First-principles data

YFeAsO6 in P-1
functional: r2SCAN+U+rVV10
D_calc: 5.06 g/cm^3
energy relative to the most stable decomposition products: 134 meV/atom